formula; space group; theory; result
MgHg2STeSe; P1, triclinic; PET-OMat-S+D3(BJ) (machine-learned potential); "unit cell volume 172.6 Å³; number of atoms in the cell 6"
Ca2Si2S3Te3; C2/m, monoclinic; LDA; "unit cell volume 469.1 Å³; number of formula units Z 2"
HfGeSi4N8; Pm, monoclinic; PBEsol; unit cell volume (Z = 1) 164.2 Å³
TaNb4CN4; Amm2; r2SCAN; "unit cell volume 219.4 Å³; number of atoms in the cell 20"